Computed values

[r2SCAN+rVV10] amorphous SiBN:H (22 at.% Si, 27 at.% B, 27 at.% N and 24 at.% H, 2.616 g/cc) (remark: a learned potential made the glass; the glass is under strong stress): Cahill-Pohl minimum thermal conductivity at 300 K = 1.8 W/(m K), Cahill-Pohl minimum thermal conductivity at high temperature = 2.9 W/(m K), longitudinal speed of sound = 10.2 km/s, transverse speed of sound = 5.75 km/s
[r2SCAN meta-GGA] orthorhombic AuPd5V2 (Pbam, no. 55): states at the Fermi level = 0.65 per eV per atom
[r2SCAN meta-GGA] tetragonal Sn2AgRhLi4 (P-4m2, no. 115): states at Fermi level with spin-orbit coupling = 0.35 per eV per atom
[HSE06 hybrid DFT] Ag2HgSnS3Se (Cm): volume = 25.7 Å³/atom
[r2SCAN meta-GGA] Hf2Si0.5Ga0.5 (I4/mcm, no. 140), configurationally random alloy: mean nearest neighbour distances (Hf–Si) = 2.81 Å, mean nearest neighbour distances (Hf–Ga) = 2.84 Å, mean nearest neighbour distances (Si–Si) = 2.60 Å, mean nearest neighbour distances (Si–Ga) = 2.61 Å, mean nearest neighbour distances (Ga–Ga) = 2.62 Å
[r2SCAN meta-GGA] tetragonal AlFe2Ge (P4/mmm, no. 123): electrons per atom (filled shells, Ge 4p) = 3.0, band centre from the Fermi level (filled shells, Ge 4p) = -4.73 eV
[PET-OMat-S (machine-learned potential)] Sr2Mg2HfScPd4 (C222): shear modulus (Hill average) = 23.58 GPa, Young's modulus (Hill average) = 62.62 GPa, Poisson's ratio (Hill average) = 0.328, longitudinal speed of sound in a polycrystal = 3.853 km/s, transverse speed of sound in a polycrystal = 1.949 km/s, elastic Debye temperature = 227.6 K
[DFT-LDA] α-SnO (P4/nmm) (remark: doubtful: it includes the strain energy of another functional's geometry): formation energy = -1.54 eV/atom; vs experimental value: formation enthalpy = -280.7 kJ/mol, or -1.455 eV/atom (298 K)
[r2SCAN meta-GGA] tetragonal SnGaRh2La (P4/nmm, no. 129): colour CIELAB (L*) = 78, colour CIELAB (a*) = -5, colour CIELAB (b*) = 2, colour CIELAB (C*) = 5
[r2SCAN meta-GGA] orthorhombic Zn2Au2PdLa (Cmmm, no. 65): quadrupole coupling size (Pd) = 150 MHz, highest NQR line (Pd) = 44.9 MHz, field gradient Vzz (Zn) = 5.81 ×10²¹ V/m², field gradient's asymmetry (Zn) = 0.16, quadrupole coupling size (Zn) = 17.1 MHz, highest NQR line (Zn) = 5.12 MHz
[r2SCAN meta-GGA] Sc4SnC2Se (P-6m2): bulk modulus = 109 GPa
[r2SCAN meta-GGA] cubic Cu4PtZr (F-43m, no. 216): volume = 13.4 Å³/atom
[HSE06 with r2SCAN's spin-orbit shift] GaSe/MoSi2N4 heterobilayer: calculated lower sheet's gap = 2.40 eV, calculated upper sheet's gap = 2.98 eV
[r2SCAN+rVV10] CdSe (R3m): specific heat at 300 K = 0.252 J/(g K)
[MACE-MPA-0 (machine-learned potential)] tetragonal SnLaNaO4 (P4/nmm, no. 129): volume = 15.0 Å³/atom
[r2SCAN+rVV10 with HSE06 band edges] orthorhombic Bi4Se3S3 (Pmc2_1, no. 26), Pb-on-Bi substitution, 2a (0, 0.09, 0): transition level above valence band (+1/-1) = 0.28 eV, transition level below conduction band (+1/-1) = 1.40 eV